Simulation summary

CaCuGeO4·H2O (P21/c), at 600 K
functional: r²SCAN
lattice thermal conductivity: 2.7 W/(m K)
isotopically pure lattice thermal conductivity: 2.7 W/(m K)
lattice thermal conductivity in 100 nm grains: 2.4 W/(m K)
lattice thermal diffusivity: 0.89 mm²/s
isochoric heat capacity: 3.08 MJ/(m³ K)